{"formula": "ilmenite-type MnGeO₃", "case": "evaluated at temperature T = 600 K", "xc": "r²SCAN+U", "lattice thermal conductivity [W/(m K)]": 5.1, "isotopically pure lattice thermal conductivity [W/(m K)]": 5.1, "lattice thermal conductivity in 100 nm grains [W/(m K)]": 3.9, "lattice thermal diffusivity [mm²/s]": 1.4, "isochoric heat capacity [MJ/(m³ K)]": 3.64, "heat capacity weighted anharmonic linewidth percent of frequency": 4.0}
{"formula": "Na2ScInI4Br2", "sg": "P-1", "xc": "PBEsol", "bulk modulus [GPa]": 15}
{"formula": "In3P2As", "sg": "C222", "xc": "r2SCAN", "remark": "without LO-TO splitting", "highest zone-center phonon [cm-1]": 324}
{"formula": "RhZnGa", "sg": "Pmmm", "xc": "r2SCAN", "volume [Å³/atom]": 16.7}
{"formula": "Y2Ru3Zn", "sg": "R-3m", "xc": "r2SCAN", "interband ε2 (3 eV)": 15, "interband ε2 (5 eV)": 6.5}
{"formula": "InAlS3", "sg": "Cmc21", "xc": "r²SCAN+rVV10", "nearest neighbours (Al–S) [Å]": 2.22, "nearest neighbours (In–S) [Å]": 2.54}
{"formula": "AcH₂", "sg": "Fm3̄m", "xc": "r2SCAN", "mean Bader basin volume (Ac) [Å³]": 28.8, "mean Bader basin volume (H) [Å³]": 11.5}
{"formula": "ordered Ta₀.₅Nb₀.₅Sn₂", "sg": "I4/mcm", "xc": "r2SCAN", "electrons per atom (filled shells, Sn 5p)": 2.6, "band centre from the Fermi level (filled shells, Sn 5p) [eV]": -2.94}
{"formula": "Ca2BiO4", "sg": "Pbam", "xc": "r2SCAN", "unscreened plasma energy of free electrons [eV]": 1.88, "least unscreened plasma energy over polarisations [eV]": 1.41, "lowest plasmon [eV]": 1.10, "interband onset [eV]": 2.45, "width of clear window above plasmon [eV]": 1.35, "sunlight absorbed by an opaque piece [%]": 82}
{"formula": "WMoRh2", "sg": "Pmm2", "xc": "r2SCAN", "states at the Fermi level per eV per atom of its element (W 5d)": 0.73, "states at the Fermi level per eV per atom of its element (Mo 4d)": 0.87, "states at the Fermi level per eV per atom of its element (Rh 4d)": 0.45}
{"formula": "Ba₂Zn₄GaAl₃", "sg": "P4̄m2", "xc": "r2SCAN", "wavelength (dip in reflectance) [nm]": 500, "reflectance (dip in reflectance) [%]": 52}
{"formula": "YMoB4", "sg": "Pbam", "case": "electrons", "xc": "HSE06+SOC", "Seebeck coefficient at 900 K (doping 1e+18 per cm³) [μV/K]": -42, "Seebeck coefficient at 900 K (doping 1e+19 per cm³) [μV/K]": -196, "Seebeck coefficient at 900 K (doping 1e+20 per cm³) [μV/K]": -323, "Seebeck coefficient at 900 K (doping 1e+21 per cm³) [μV/K]": -150}